First-principles data

r2SCAN+U gives A-site-ordered perovskite YMn3Al4O12 a conventional cell volume (Z = 2) of 369.2 Å³ and a volume per atom of 9.230 Å³.